orthorhombic AgTeSe₂ [Pmn2₁] by r²SCAN+rVV10 => E_above_hull 60 meV per atom, cohesive energy per atom 2.78 eV atom⁻¹, DOS at EF 0.26 per eV per atom, γ_bare 2.44 mJ/(mol K²), density 6.12 g/cc, formation energy with SOC -0.005 eV atom⁻¹
trigonal Ga₂Au₂MgBa [P3̄m1] by r2SCAN => E_above_hull 0.0 meV per atom, cohesive energy per atom 3.35 eV atom⁻¹, DOS at EF 0.37 per eV per atom, γ_bare 5.28 mJ/(mol K²), density 8.40 g/cc, formation energy with SOC -0.654 eV atom⁻¹
hexagonal Sn₃Zr₅Mg [P6₃/mcm] by r2SCAN => E_above_hull 56 meV per atom, cohesive energy per atom 4.95 eV atom⁻¹, DOS at EF 0.77 per eV per atom, γ_bare 16.38 mJ/(mol K²), density 7.05 g/cc, formation energy with SOC -0.508 eV atom⁻¹
orthorhombic Mn₂LaSi₃ [Cmcm] by r2SCAN => E_above_hull 65 meV per atom, cohesive energy per atom 4.55 eV atom⁻¹, DOS at EF 0.33 per eV per atom, γ_bare 4.74 mJ/(mol K²), density 5.70 g/cc
La2Ni5Pt5 [Pmmm] by r2SCAN => E_above_hull 2 meV per atom, cohesive energy per atom 5.62 eV atom⁻¹, DOS at EF 0.69 per eV per atom, γ_bare 19.6 mJ/(mol K²), density 13.1 g/cc, formation energy with SOC -0.648 eV atom⁻¹
tetragonal MnHf₂Mg [P4/mmm] by r2SCAN => E_above_hull 144 meV per atom, cohesive energy per atom 4.35 eV atom⁻¹, DOS at EF 0.79 per eV per atom, γ_bare 7.44 mJ/(mol K²), density 9.72 g/cc, formation energy with SOC 0.062 eV atom⁻¹
rhombohedral Co₉ScLa₂ [R3̄m] by r2SCAN => E_above_hull 115 meV per atom, cohesive energy per atom 4.51 eV atom⁻¹, DOS at EF 0.81 per eV per atom, γ_bare 23.0 mJ/(mol K²), density 7.87 g/cc
hexagonal VTi₆Sb₂ [P6̄2m] by r2SCAN => E_above_hull 63 meV per atom, cohesive energy per atom 4.54 eV atom⁻¹, DOS at EF 0.79 per eV per atom, γ_bare 16.83 mJ/(mol K²), density 5.97 g/cc, formation energy with SOC -0.331 eV atom⁻¹
tetragonal Ni₉Mn₂Sc [P4/mmm] by r2SCAN => E_above_hull 30 meV per atom, cohesive energy per atom 4.60 eV atom⁻¹, DOS at EF 0.56 per eV per atom, γ_bare 16.0 mJ/(mol K²), density 8.16 g/cc
monoclinic MoNbS₃ [P2₁/m] by r2SCAN => E_above_hull 58 meV per atom, cohesive energy per atom 5.24 eV atom⁻¹, DOS at EF 0.29 per eV per atom, γ_bare 3.45 mJ/(mol K²), density 5.45 g/cc
hexagonal IrCa₂O₄ [P6̄2m] by r2SCAN => E_above_hull 44 meV per atom, cohesive energy per atom 5.48 eV atom⁻¹, DOS at EF 0.18 per eV per atom, γ_bare 3.01 mJ/(mol K²), density 6.65 g/cc, formation energy with SOC -2.259 eV atom⁻¹
Sr2NiRuO6 [I4/m] by r²SCAN+U => E_above_hull 8 meV per atom, DOS at EF 0.48 per eV per atom, γ_bare 11.4 mJ/(mol K²), density 5.96 g/cc
monoclinic Pd₈V₂Mg [C2/m] by r2SCAN => E_above_hull 40 meV per atom, cohesive energy per atom 4.32 eV atom⁻¹, DOS at EF 0.76 per eV per atom, γ_bare 19.8 mJ/(mol K²), density 9.93 g/cc
tetragonal AlZnPd₂ [P4/mmm] by r2SCAN => E_above_hull 7 meV per atom, cohesive energy per atom 4.07 eV atom⁻¹, DOS at EF 0.34 per eV per atom, γ_bare 3.24 mJ/(mol K²), density 9.01 g/cc
Pt8Ga2Sn [C2/m] by r2SCAN => E_above_hull 84 meV per atom, cohesive energy per atom 5.34 eV atom⁻¹, DOS at EF 0.47 per eV per atom, γ_bare 12.2 mJ/(mol K²), density 17.47 g/cc, formation energy with SOC -0.354 eV atom⁻¹
hexagonal AlCuTi [P6̄2m] by r2SCAN => E_above_hull 64 meV per atom, cohesive energy per atom 4.39 eV atom⁻¹, DOS at EF 0.69 per eV per atom, γ_bare 4.86 mJ/(mol K²), density 5.31 g/cc
hexagonal Ti₄C₂SbS [P6̄m2] by r2SCAN => E_above_hull 8 meV per atom, cohesive energy per atom 6.03 eV atom⁻¹, DOS at EF 0.43 per eV per atom, γ_bare 8.08 mJ/(mol K²), density 5.60 g/cc, formation energy with SOC -1.095 eV atom⁻¹
orthorhombic Pt₂LuSi [Pnma] by r2SCAN => E_above_hull 0.0 meV per atom, cohesive energy per atom 6.33 eV atom⁻¹, DOS at EF 0.34 per eV per atom, γ_bare 3.20 mJ/(mol K²), density 14.63 g/cc, formation energy with SOC -1.216 eV atom⁻¹
tetragonal IrCo₂Hf₃ [P4/mmm] by r2SCAN => E_above_hull 22 meV per atom, cohesive energy per atom 6.55 eV atom⁻¹, DOS at EF 0.52 per eV per atom, γ_bare 7.44 mJ/(mol K²), density 14.2 g/cc, formation energy with SOC -0.616 eV atom⁻¹
orthorhombic AlPd₂Ba [Pmmn] by r2SCAN => E_above_hull 0.0 meV per atom, cohesive energy per atom 4.22 eV atom⁻¹, DOS at EF 0.33 per eV per atom, γ_bare 3.08 mJ/(mol K²), density 6.55 g/cc
tetragonal ZnCo₃Sc₄ [P4/mmm] by r2SCAN => E_above_hull 24 meV per atom, cohesive energy per atom 4.29 eV atom⁻¹, DOS at EF 0.56 per eV per atom, γ_bare 10.48 mJ/(mol K²), density 5.33 g/cc
tetragonal W₈SrO₂₄ [I4̄2m] by r²SCAN+U => E_above_hull 17 meV per atom, DOS at EF 0.15 per eV per atom, γ_bare 11.9 mJ/(mol K²), density 7.19 g/cc, DOS at EF with SOC 0.14 per eV per atom
ScHfRh4Si2 [Amm2] by r2SCAN => E_above_hull 48 meV per atom, cohesive energy per atom 6.21 eV atom⁻¹, DOS at EF 0.39 per eV per atom, γ_bare 7.36 mJ/(mol K²), density 9.56 g/cc, formation energy with SOC -1.027 eV atom⁻¹
rhombohedral Hf₃N₂ [R3̄c] by r2SCAN => E_above_hull 54 meV per atom, cohesive energy per atom 7.29 eV atom⁻¹, DOS at EF 0.31 per eV per atom, γ_bare 3.65 mJ/(mol K²), density 13.53 g/cc, formation energy with SOC -1.555 eV atom⁻¹
monoclinic GdB₁₂H₁₂ [Cc] by r2SCAN => E_above_hull 0.0 meV per atom, cohesive energy per atom 4.54 eV atom⁻¹, DOS at EF 0.30 per eV per atom, γ_bare 17.5 mJ/(mol K²), density 2.17 g/cc
trigonal Hg₂NaCs₃F₉ [P3̄m1] by r2SCAN => E_above_hull 0.0 meV per atom, cohesive energy per atom 3.12 eV atom⁻¹, DOS at EF 0.18 per eV per atom, γ_bare 6.3 mJ/(mol K²), density 6.01 g/cc, formation energy with SOC -2.320 eV atom⁻¹
trigonal Al₆PtY₂ [P3̄m1] by r2SCAN => E_above_hull 105 meV per atom, cohesive energy per atom 4.59 eV atom⁻¹, DOS at EF 0.42 per eV per atom, γ_bare 8.91 mJ/(mol K²), density 5.22 g/cc, formation energy with SOC -0.648 eV atom⁻¹
La3Ir [Pnma] by r2SCAN => E_above_hull 0.0 meV per atom, cohesive energy per atom 5.26 eV atom⁻¹, DOS at EF 0.98 per eV per atom, γ_bare 9.24 mJ/(mol K²), density 7.94 g/cc, formation energy with SOC -0.523 eV atom⁻¹
orthorhombic Au₃Sr [Pmmm] by r2SCAN => E_above_hull 54 meV per atom, cohesive energy per atom 3.60 eV atom⁻¹, DOS at EF 0.24 per eV per atom, γ_bare 2.28 mJ/(mol K²), density 11.27 g/cc, formation energy with SOC -0.576 eV atom⁻¹
monoclinic GaLa₄Te₃ [P2/c] by r²SCAN+rVV10 => E_above_hull 10 meV per atom, cohesive energy per atom 5.01 eV atom⁻¹, DOS at EF 0.38 per eV per atom, γ_bare 7.20 mJ/(mol K²), density 6.26 g/cc, formation energy with SOC -1.569 eV atom⁻¹
tetragonal SnGa₃Rh₄ [I4/mmm] by r2SCAN => E_above_hull 71 meV per atom, cohesive energy per atom 4.79 eV atom⁻¹, DOS at EF 0.31 per eV per atom, γ_bare 5.92 mJ/(mol K²), density 10.65 g/cc, formation energy with SOC -0.592 eV atom⁻¹
hexagonal ZnNi₃Sc₂ [P6₃/mmc] by r2SCAN => E_above_hull 1 meV per atom, cohesive energy per atom 4.40 eV atom⁻¹, DOS at EF 0.60 per eV per atom, γ_bare 8.46 mJ/(mol K²), density 6.53 g/cc